{"formula": "Ga₂Ge₂O₇", "sg": "C2/c, no. 15", "xc": "SevenNet-l3i5 (machine-learned potential)", "conventional cell volume [Å³]": 552.6, "number of formula units Z": 4, "volume per atom [Å³]": 12.56}
{"formula": "NiAu2GeO4", "sg": "P2/m", "xc": "r2SCAN+U", "conventional cell volume [Å³]": 95.36, "number of atoms in the cell": 8}